Computed values

orthorhombic Y$_{3}$Pt$_{2}$Au [Cmmm, no. 65] by DFT-r2SCAN → Im ε$_{inter}$ at ħω = 3 eV 6.3, Im ε$_{inter}$ at ħω = 5 eV 12
triclinic AgCo$_{2}$F$_{6}$ [P-1, no. 2] by r²SCAN+U → elastic constant C$_{11}$ 72.6 GPa, elastic constant C$_{12}$ 64.7 GPa, elastic constant C$_{13}$ 63.2 GPa, elastic constant C$_{22}$ 135 GPa, elastic constant C$_{23}$ 83.3 GPa, elastic constant C$_{33}$ 128 GPa
cubic LiMgHgAs [F-43m, no. 216] by WC → formation energy -0.58 eV/atom
KBaPdTaO6 [P63mc] by r²SCAN+rVV10 → ρ 7.05 g/cc, decomposition energy (negative if stable) -6 meV per atom, cohesive energy E$_{c}$ 5.66 eV/atom
VSi [P213] by DFT-PBEsol → volume 12.9 Å3/atom
ScHf2Ru3 [P4/mmm] by DFT-r2SCAN → zz component of the Sc electric-field-gradient tensor in its principal axis system -0.24 ×10²¹ V/m², EFG asymmetry parameter η at the Sc site 0.00, absolute value of the nuclear quadrupole coupling constant of scandium 1.26 MHz, highest Sc NQR frequency 0.269 MHz, zz component of the Hf electric-field-gradient tensor in its principal axis system 0.96 ×10²¹ V/m², EFG asymmetry parameter η at the Hf site 0.00
RhSn in contact with c-BN(110) by r²SCAN with HSE06 band edges (remark: this method failed its lab check) → Schottky barrier height for electrons 2.85 eV, Schottky barrier height for holes 2.93 eV
monoclinic Na$_{2}$Ag$_{2}$CaBr$_{6}$ [C2/m, no. 12] by r²SCAN+rVV10 → zz component of the Ca electric-field-gradient tensor in its principal axis system -0.82 ×10²¹ V/m², EFG asymmetry parameter η at the Ca site 0.35, absolute value of the nuclear quadrupole coupling constant of calcium 0.805 MHz, highest Ca NQR frequency 0.170 MHz